{"compound": "RuRh", "space_group": "R-3m, #166", "method": "LDA", "cell volume (hexagonal axes, Z = 3) [Å³]": 78.91}
{"compound": "Ti4PbSiN2", "space_group": "P2/m", "method": "HSE06", "unit-cell volume (8 atoms) [Å³]": 109.0}
{"compound": "Cu9Mg8Fe3Sb4O27", "space_group": "P321", "method": "r2SCAN+U", "conventional cell volume [Å³]": 602.3, "number of atoms in the cell": 51, "volume per atom [Å³]": 11.81}
{"compound": "YLaSi2O7", "space_group": "C2", "method": "r2SCAN", "cell volume V (22 atoms) [Å³]": 302.4}
{"compound": "Li2F", "space_group": "P-3m1", "method": "PBEsol", "conventional cell volume (3 atoms) [Å³]": 35.38}
{"compound": "hexagonal Laves phase ScFe2", "space_group": "P63/mmc, #194", "method": "r2SCANh", "cell volume (Z = 4) [Å³]": 182.6}
{"compound": "Ag2PbSnCl6", "space_group": "R3", "method": "HSE06", "unit-cell volume (hexagonal axes) [Å³]": 875.3, "number of atoms in the cell": 30}
{"compound": "La4SbAs3", "space_group": "Pm-3m, #221", "method": "PET-MAD-S 1.6 (machine-learned potential)", "cell volume (8 atoms) [Å³]": 245.5, "volume per atom [Å³]": 30.69}
{"compound": "K5BrI4", "space_group": "I4/mmm", "method": "PBEsol+D3(BJ)", "unit cell volume [Å³]": 772.5, "number of atoms in the cell": 20}
{"compound": "orthorhombic LaInO3", "space_group": "Pnma", "method": "B3LYP", "unit cell volume [Å³]": 289.2, "number of formula units Z": 4}
{"compound": "CoGaSn", "space_group": "F-43m", "method": "SevenNet-l3i5 (machine-learned potential)", "cell volume V (Z = 4) [Å³]": 211.7, "volume per atom [Å³]": 17.64}
{"compound": "Ca3Hg2Se5", "space_group": "I-4m2, #119", "method": "r2SCAN+rVV10", "unit cell volume [Å³]": 647.8, "number of formula units Z": 2}
{"compound": "LiYbAg2P2", "space_group": "P-3m1, #164", "method": "r2SCAN", "cell volume [Å³]": 104.6, "number of formula units Z": 1}
{"compound": "KAlF4", "space_group": "P21/m", "method": "r2SCAN", "volume of the unit cell [Å³]": 326.6, "number of formula units Z": 4}
{"compound": "RbSm5Te8", "space_group": "C2/m, #12", "method": "PBE", "cell volume V (28 atoms) [Å³]": 1106}
{"compound": "MgSi", "space_group": "P21/m, #11", "method": "r2SCAN+D3(BJ)", "unit cell volume [Å³]": 74.56, "number of formula units Z": 2}
{"compound": "Cu2Co2Al7", "space_group": "C2/m, #12", "method": "r2SCAN", "conventional cell volume [Å³]": 291.7, "number of atoms in the cell": 22}
{"compound": "NaCd2InSeS3", "space_group": "Cm, #8", "method": "PBEsol", "volume of the unit cell (Z = 2) [Å³]": 421.2}
{"compound": "tetragonal SrSnO3", "space_group": "I4/mcm", "method": "r2SCAN", "cell volume (20 atoms) [Å³]": 266.3}
{"compound": "KNN", "space_group": "R3, #146", "method": "r2SCAN", "unit cell volume (hexagonal axes) [Å³]": 381.0, "number of atoms in the cell": 30}
{"compound": "Au2CdSiS3Te", "space_group": "Cm", "method": "PBEsol", "volume of the unit cell (Z = 2) [Å³]": 364.0}
{"compound": "BaPdTe", "space_group": "Cmcm, #63", "method": "HSE06", "conventional cell volume [Å³]": 351.6, "number of formula units Z": 4}
{"compound": "RuCoSi", "space_group": "P4/nmm", "method": "PBEsol", "cell volume V [Å³]": 71.47, "number of formula units Z": 2}
{"compound": "Y4BiTe3", "space_group": "Cmmm, #65", "method": "PBEsol", "unit-cell volume (16 atoms) [Å³]": 458.8}
{"compound": "BiNiO4", "space_group": "I41md, #109", "method": "r2SCAN", "cell volume (Z = 4) [Å³]": 279.1}
{"compound": "niobium phosphide", "space_group": "I41md, #109", "method": "PBE", "conventional cell volume (8 atoms) [Å³]": 127.8}
{"compound": "VCrIrPt", "space_group": "Pmmm, #47", "method": "r2SCAN", "unit cell volume [Å³]": 55.68, "number of formula units Z": 1}
{"compound": "Nb2Co3B2", "space_group": "C2/m", "method": "r2SCAN", "unit cell volume [Å³]": 152.5, "number of formula units Z": 2}
{"compound": "In3AlN3As", "space_group": "P3m1", "method": "r2SCAN", "volume of the unit cell [Å³]": 134.7, "number of atoms in the cell": 8}
{"compound": "HgUF6", "space_group": "P42/m", "method": "r2SCAN+U", "conventional cell volume (Z = 2) [Å³]": 231.4, "volume per atom [Å³]": 14.46}
{"compound": "La2PdGa10", "space_group": "I4/mmm, #139", "method": "PBEsol", "unit cell volume [Å³]": 496.7, "number of atoms in the cell": 26, "volume per atom [Å³]": 19.10}
{"compound": "Sc4CTe2Se", "space_group": "P2/m, #10", "method": "r2SCAN", "unit cell volume (8 atoms) [Å³]": 165.8}